DFT results

compound & symmetry & functional & remark & result & observed \\
\hline
LiSm2OsO6 & P21/c, monoclinic & r²SCAN & 4f levels left out & energy above hull (E_hull) 0.0 meV per atom; mass density 8.33 g/cm3; net magnetic moment excluding 4f moments 0.00 μB per formula unit; formation energy with SOC -2.697 eV atom⁻¹ & - \\
Cs2TaI6 & Fm-3m & r2SCAN+rVV10 & - & energy above hull (E_hull) 0.0 meV per atom; E_coh 3.20 eV atom⁻¹; mass density 5.31 g/cm3; formation energy with SOC -1.120 eV atom⁻¹ & - \\
AgSbS2 & P21/m, monoclinic & r2SCAN+rVV10 & - & energy above hull (E_hull) 45 meV per atom; E_coh 3.24 eV atom⁻¹; mass density 5.42 g/cm3; formation energy with SOC -0.208 eV atom⁻¹ & AgSbS2 (miargyrite, C2/c): density 5.29 g/cm³ (X-ray density from unit cell); AgSbS2 (phase not stated): formation enthalpy -103 kJ/mol (298 K, EMF) \\
Ce2AcNpO8 & Pmmm, orthorhombic & r²SCAN & - & energy above hull (E_hull) 51 meV per atom; E_coh 6.82 eV atom⁻¹; mass density 8.58 g/cm3; formation energy with SOC -3.615 eV atom⁻¹ & - \\